Simulation summary

At the r2SCAN meta-GGA level, monoclinic BiScO₃ shows a work of adhesion to Ag(001) by r2SCAN of 0.26 J/m², an energy of the interface with Ag(001) by r2SCAN of 1.49 J/m² and a wetting ratio with Ag(001) by r2SCAN of 0.13.